With PBEsol, we obtain for MgSc2Se4 [P-42m] a heat of formation of -1.3 eV atom⁻¹.
Calculations on Ni2RhGe [P4/mmm] with r2SCAN yield a heat of formation of -0.3 eV atom⁻¹.
With PBEsol+D3(BJ), we obtain for RbIF6 [R-3] (remark: doubtful: it includes the strain energy of another functional's geometry) a heat of formation of -2.1 eV atom⁻¹.
With HSE06, we obtain for YTaAs [I4/mmm] a heat of formation of -1.0 eV atom⁻¹.